First-principles data

LiZnGeTaN$_{4}$ (space group I$\bar{4}$, #82); r²SCAN; net magnetic moment: 0.00 μB per formula unit
Y$_{4}$GaN$_{5}$ (space group Cmc2$_{1}$, #36); r²SCAN; net moment: 0.00 μB/formula unit
LaVTe$_{4}$ (space group P2/m, #10); LDA (remark: another spin order may be lower); magnetic moment: 1.40 μB/formula unit
FrHBr$_{2}$ (space group C2/m, #12); r²SCAN; magnetic moment per formula unit: 0.00 μB
Ba2Sb (space group P4/nmm); r²SCAN; net moment per formula unit: 0.00 μB
FeNi$_{2}$Sn$_{2}$ (space group P3m1, #156); r²SCAN; net moment: 0.00 μB/formula unit
HfRuSn (space group P$\bar{6}$2m, #189); r²SCAN; net moment: 0.00 μB per formula unit
Y2ZnFe3 (space group R-3m); rVV10 (remark: another spin order may be lower); magnetic moment per formula unit: 4.03 μB